DFT results

With r²SCAN with the coupling to phonons, we obtain for RuGe (Pnma) (spin-orbit: if heavy) a Sommerfeld coefficient γ (r2SCAN, SOC-corrected where applicable) of 4.79 mJ/(mol K²).